First-principles data

VSe2 [P-6m2], sheet, 4 layers by rVV10 -> cleaving energy 0.5 J/m2
NbTe5 [Cmcm, #63], two-dimensional (2D) nanosheet, thickness 1 layer by rVV10 -> cleaving energy 0.4 J/m2
ZnTe [R-3m, #166], two-dimensional (2D) nanosheet, 3-layer slab by PET-MAD-S 1.6+D3(BJ) (machine-learned potential) -> cleaving energy 0.3 J/m2
ordered ReS0.5Te1.5 [P-1, #2], two-dimensional (2D) nanosheet, 2-layer slab by HSE06+D3 -> cleaving energy 0.3 J/m2
Ta2Pt3S2Se8 [C2/m], sheet, 1 layer by rVV10 -> cleaving energy 0.5 J/m2
BiSeI [P21/m, #11], two-dimensional (2D) nanosheet, thickness 1 layer by PET-OMat-S+D3(BJ) (machine-learned potential) -> cleaving energy 0.2 J/m2
V3Te2 [I4/mmm, #139], two-dimensional (2D) nanosheet, 2-layer slab by rVV10 -> cleaving energy 0.5 J/m2
PdNb2S4Se2 [C2/m, #12], two-dimensional (2D) nanosheet, thickness 1 layer by rVV10 -> cleaving energy 0.4 J/m2
ScOI [C2/m, #12], two-dimensional (2D) nanosheet, thickness 1 layer by HSE06+D3 -> cleaving energy 0.2 J/m2
AlB3N2P2 [Cm, #8], two-dimensional (2D) nanosheet, thickness 1 layer by HSE06+D3 -> cleaving energy 0.3 J/m2
ordered In0.5Ga0.5S [Cm, #8], two-dimensional (2D) nanosheet, thickness 1 layer by r²SCAN+D3(BJ) -> cleaving energy 0.4 J/m2
MgMn2O8 [P-3m1], sheet, 2 layers by r²SCAN+rVV10 -> cleaving energy 0.4 J/m2
SiSe [Cmc21, #36], two-dimensional (2D) nanosheet, 2-layer slab by vdW-DF-cx -> cleaving energy 0.3 J/m2
Bi2SSe2 [R3m, #160], two-dimensional (2D) nanosheet, 2-layer slab by r²SCAN+rVV10 -> cleaving energy 0.3 J/m2
NbS2 [R3m, #160], two-dimensional (2D) nanosheet, 2-layer slab by vdW-DF2 -> cleaving energy 0.4 J/m2
LaTlI [P-3m1, #164], two-dimensional (2D) nanosheet, thickness 1 layer by SevenNet-0+D3(BJ) (machine-learned potential) -> cleaving energy 0.2 J/m2